PET-OMat-S (machine-learned potential) run on NpSbSe (P4/nmm) finished: unit cell volume (Z = 2) = 151.7 Å³, volume per atom = 25.28 Å³
DFT (r2SCAN) run on CdHg₄Se₂Te₃ (R3m) finished: unit cell volume (hexagonal axes) = 990.6 Å³, number of atoms in the cell = 30
PW91 run on Sn₂GeC (P-4m2) finished: unit cell volume (Z = 1) = 90.99 Å³
r2SCAN+U run on LiVPO₃F₄ (P1) finished: unit cell volume (10 atoms) = 137.0 Å³, volume per atom = 13.70 Å³
DFT (r2SCAN) run on Y₂ScB₄N (R3m) finished: unit cell volume (hexagonal axes) = 286.3 Å³, number of formula units Z = 3
r2SCAN+U+rVV10 run on CsVI3 (P63/mmc) finished: unit cell volume = 385.3 Å³, number of formula units Z = 2, volume per atom = 38.53 Å³
DFT (r2SCAN) run on TiCuBi (P4/nmm) finished: unit cell volume = 115.6 Å³, number of formula units Z = 2
hybrid DFT (HSE06) run on PdZrF6 (Fm-3m) finished: unit cell volume = 582.7 Å³, number of formula units Z = 4
PET-OMat-S (machine-learned potential) run on MgCu₄O₅ (I-4m2) finished: unit cell volume = 234.0 Å³, number of formula units Z = 2
rev-vdW-DF2 run on MoO₃-II finished: unit cell volume = 102.1 Å³, number of formula units Z = 2, volume per atom = 12.76 Å³
hybrid DFT (HSE06) run on α′-Ga₂S₃ (Cc) finished: unit cell volume = 446.0 Å³, number of formula units Z = 4, volume per atom = 22.30 Å³
DFT (PBE) run on BaIr4B4 (P42/n) finished: unit cell volume (18 atoms) = 244.6 Å³, volume per atom = 13.59 Å³
DFT (r2SCAN) run on Sc₃Ni₄As₄ (Immm) finished: unit cell volume = 326.3 Å³, number of atoms in the cell = 22
hybrid DFT (HSE06) run on Na₂AgAsTe₄ (I-4) finished: unit cell volume (16 atoms) = 531.2 Å³
DFT (PBEsol) run on AlAg (R-3m) finished: unit cell volume (hexagonal axes, 6 atoms) = 97.23 Å³
DFT (r2SCAN) run on WVRh₆ (P-6m2) finished: unit cell volume (Z = 1) = 110.0 Å³
hybrid DFT (HSE06) run on Sr₂CuO₂Br (R-3m) finished: unit cell volume (hexagonal axes, Z = 3) = 403.0 Å³, volume per atom = 22.39 Å³
r2SCAN+rVV10 run on BaSrTl₄S₄ (P2/m) finished: unit cell volume = 299.2 Å³, number of formula units Z = 1
DFT (r2SCAN) run on BaSc2O4 (C2/c) finished: unit cell volume (Z = 12) = 1174 Å³, volume per atom = 13.98 Å³
MACE-MPA-0+D3(BJ) (machine-learned potential) run on Na₂Li₂ZrSO₃ (Cm) finished: unit cell volume = 236.0 Å³, number of atoms in the cell = 18, volume per atom = 13.11 Å³
DFT (r2SCAN) run on TaNbC₂ (P3m1) finished: unit cell volume = 134.1 Å³, number of formula units Z = 3
rev-vdW-DF2 run on NO₃Br (P2₁/m) finished: unit cell volume (Z = 2) = 180.4 Å³
DFT (r2SCAN) run on CuAu₆Al₂ (Fmmm) finished: unit cell volume (Z = 4) = 579.6 Å³
DFT (r2SCAN) run on VMn8Si2B9 (Cmcm) finished: unit cell volume (Z = 4) = 692.0 Å³, volume per atom = 8.650 Å³